Simulation summary

| Crystal | System | Theory | Valence band maximum below the vacuum level [eV] |
|---|---|---|---|
| 4H-AlN | (10$\bar{1}$0) slab, outermost layer AlN, subsurface Al$_{2}$N$_{2}$, from the bulk band edges | r2SCAN meta-GGA | 6.22 |